First-principles data

| formula | symmetry | method | result |
|---|---|---|---|
| Mn5Si3-type V₅Si₃ | - | r2SCAN meta-GGA | volume of the unit cell (16 atoms) 209.9 Å³ |
| AlIn₂GaAs₄ | #111 | DFT (PBEsol) | cell volume V (8 atoms) 203.0 Å³ |
| RbWAs₂F | #123 | DFT (PBE) | volume of the conventional unit cell 110.4 Å³; number of atoms in the cell 5; volume per atom 22.08 Å³ |
| β-K2SO4-type Rb₂MoO₄ | - | r2SCAN meta-GGA | unit cell volume 571.8 Å³; number of atoms in the cell 28; volume per atom 20.42 Å³ |
| zinc-blende BP | - | HSE06 hybrid DFT | volume of the unit cell (8 atoms) 92.64 Å³ |
| BaAg₂IrF₈ | #10 | SevenNet-0 (machine-learned potential) | cell volume (12 atoms) 204.1 Å³; volume per atom 17.01 Å³ |
| CeEuAl2O6 | Fm-3m | DFT (PBE) | unit cell volume (Z = 4) 427.2 Å³ |
| GdBi₃O₆ | #166 | r2SCAN+rVV10 | unit cell volume (hexagonal axes, 30 atoms) 476.1 Å³ |
| Ag₃Co₃Al₂ | #6 | PET-OMat-S (machine-learned potential) | unit cell volume 114.5 Å³; number of atoms in the cell 8 |
| In₂PSb | #160 | PET-OMat-S (machine-learned potential) | unit cell volume (hexagonal axes) 751.9 Å³; number of formula units Z 6 |
| Sr₂Pt₃CuZn₄ | #115 | r2SCAN meta-GGA | unit cell volume (10 atoms) 192.9 Å³; volume per atom 19.29 Å³ |
| In₃Al₂N₄Sb | #44 | HSE06 hybrid DFT | unit cell volume (Z = 2) 352.7 Å³ |
| BaYSe₂H | #123 | r2SCAN meta-GGA | unit-cell volume (Z = 1) 132.7 Å³; volume per atom 26.54 Å³ |
| Sc₃TaO₇ | #20 | r2SCAN meta-GGA | volume of the conventional unit cell (Z = 4) 512.6 Å³ |
| Al2NAs | R3m | DFT-LDA | unit cell volume (hexagonal axes, Z = 3) 185.9 Å³; volume per atom 15.49 Å³ |
| HfV₅N₆ | #187 | PET-OMat-S (machine-learned potential) | unit cell volume (Z = 1) 109.2 Å³ |
| CsReS₄ | #141 | DFT (PBE) | unit-cell volume (24 atoms) 895.6 Å³ |
| HfNi₆Ga₆ | #71 | r2SCAN meta-GGA | conventional cell volume (Z = 2) 337.5 Å³ |
| Sn4S7Se | R3m | PET-MAD-S 1.6 (machine-learned potential) | conventional cell volume (hexagonal axes) 864.3 Å³; number of formula units Z 3 |
| KNiP₃O₉ | #146 | r2SCAN+U | conventional cell volume (hexagonal axes) 616.6 Å³; number of atoms in the cell 42 |
| Zn6S3SeTe2 | P3m1 | Stillinger-Weber (force field) | unit cell volume (Z = 1) 279.5 Å³; volume per atom 23.29 Å³ |
| ZnMnS₂ | #156 | r2SCAN+rVV10 | cell volume V (Z = 1) 81.00 Å³ |
| AsTeCl | #158 | r2SCAN+rVV10 | unit cell volume (Z = 14) 1181 Å³ |
| Ag2CuO(SeO3) | P-1 | r2SCAN+rVV10 | unit cell volume (Z = 4) 456.6 Å³ |